DFT results

r2SCAN, for the best-conducting or the mean polarisation gives orthorhombic Pa2Fe3Co (Cmcm, No. 63) (wavelength: 633, thickness: 10) (remark: above a zero of ε1 at 0.30 eV that is too damped to count) a lowest plasmon energy for the electric field along the most conductive direction or averaged over directions of 15.73 eV. PBEsol, for the best-conducting or the mean polarisation gives trigonal ordered Au2Ga0.4Al6.6N7 (P3m1, No. 156) (wavelength: 555, thickness: 200) (remark: above a zero of ε1 at 1.41 eV that is too damped to count) a lowest plasmon energy for the electric field along the most conductive direction or averaged over directions of 11.13 eV. r2SCAN, for the best-conducting or the mean polarisation gives In3W5O15 (P4/mbm) a lowest plasmon energy for the electric field along the most conductive direction or averaged over directions of 1.81 eV. r2SCAN, for the best-conducting or the mean polarisation gives orthorhombic Y4PtS2 (Cmcm, No. 63) (remark: above a zero of ε1 at 2.14 eV that is too damped to count) a lowest plasmon energy for the electric field along the most conductive direction or averaged over directions of 13.05 eV. PBEsol, for the best-conducting or the mean polarisation predicts that rhombohedral LiPd2Al4 (R-3m, No. 166) (wavelength: 800, thickness: 10) (remark: above a zero of ε1 at 2.21 eV that is too damped to count) has a lowest plasmon energy for the electric field along the most conductive direction or averaged over directions of 15.85 eV. r2SCAN, for the best-conducting or the mean polarisation predicts that Ir3Ge7-type trimolybdenum heptaantimonide (remark: above a zero of ε1 at 0.78 eV that is too damped to count) has a lowest plasmon energy for the electric field along the most conductive direction or averaged over directions of 19.82 eV. r2SCAN, for the best-conducting or the mean polarisation predicts that antiperovskite Mn3RhN (Pm-3m) (remark: above a zero of ε1 at 0.87 eV that is too damped to count) has a lowest plasmon energy for the electric field along the most conductive direction or averaged over directions of 18.39 eV. r2SCAN, for the best-conducting or the mean polarisation predicts that trigonal Pt2InTe3 (P-3m1, No. 164) (remark: above a zero of ε1 at 0.38 eV that is too damped to count) has a lowest plasmon energy for the electric field along the most conductive direction or averaged over directions of 16.80 eV. r2SCAN, for the best-conducting or the mean polarisation predicts that Na5Ca3Pd (P-62m) has a lowest plasmon energy for the electric field along the most conductive direction or averaged over directions of 7.25 eV. r2SCAN, for the best-conducting or the mean polarisation gives BaLa8Co4 (I4/m) (remark: above a zero of ε1 at 0.43 eV that is too damped to count) a lowest plasmon energy for the electric field along the most conductive direction or averaged over directions of 9.12 eV. r2SCAN, for the best-conducting or the mean polarisation gives rhombohedral ordered ScSe0.75S0.25 (R-3m, No. 166) a lowest plasmon energy for the electric field along the most conductive direction or averaged over directions of 2.58 eV.